First-principles data

At the r2SCAN+U level, BiNiO3 [R3, rhombohedral] shows a total spin magnetic moment with spin-orbit coupling of 1.00 μB per formula unit.

According to HSE, YCuW2O8 [P-1, triclinic] has a cell length a of 5.032 Å, a length of lattice vector b of 6.056 Å, a length of lattice vector c of 6.031 Å, a density ρ of 6.888 g/cc, an average nearest-neighbor distance of 1.866 Å and a min. O–1NN distance of 1.770 Å.

At the r²SCAN level, Y(OH)Se [P21/m] shows an energy above the hull (EAH) of 0.0 meV atom⁻¹, an E_coh of 5.14 eV per atom and a density ρ of 4.58 g/cc.

At the r²SCAN level, Ba2ZrTcO6 [Fm-3m, cubic] shows a Weiss constant θ of -401 K.

According to r2SCAN with HSE06 band edges, interstitial Li in La2O2(SO4) [C2/c] (in the growth that favours it most) (remark: further charges may be stable) has a midgap formation energy of 1.83 eV.

According to r²SCAN, Ta2NbB6 [P6/mmm] has a R at λ = 450 nm of 67 %, a R at λ = 550 nm of 69 %, a R at λ = 633 nm of 71 % and a R at λ = 650 nm of 71 %.

At the GGA-PBEsol level, Sc2Ag2AlGa [Amm2, orthorhombic] shows a V/N of 18.1 Å³/atom.

At the r²SCAN level, half-Heusler ScPdBi [F-43m, cubic] shows a 11 component of the elastic stiffness tensor in Voigt notation of 141 GPa, a 12 component of the elastic stiffness tensor in Voigt notation of 74.3 GPa and a 44 component of the elastic stiffness tensor in Voigt notation of 47.7 GPa.

At the r²SCAN level, BaTiO3 [P2_1/m, monoclinic] shows a Ba 5p electron count per atom (filled states) of 5.9, a centre of gravity of the occupied Ba 5p states with respect to the top of the valence band of -10.27 eV, a Ti 3d electron count per atom (filled states) of 2.1, a centre of gravity of the occupied Ti 3d states with respect to the top of the valence band of -2.29 eV, an O 2p electron count per atom (filled states) of 5.1 and a centre of gravity of the occupied O 2p states with respect to the top of the valence band of -1.56 eV.

According to PET-MAD-S 1.6 (machine-learned potential), PbCdSTe [Cm, monoclinic] (same cell size and shape as PbGeSTe) (remark: without LO-TO splitting) has a highest optical phonon frequency at Γ of 265 cm-1.

At the r2SCAN+rVV10 level, RbNa2MnS4 [I-42m, tetragonal] shows a splitting between the top valence band and the next same-spin band of 0.06 eV.

According to MACE-MPA-0 (machine-learned potential), V2Cr3 [I4/mmm, tetragonal] (remark: without LO-TO splitting) has a highest optical phonon frequency at Γ of 312 cm-1.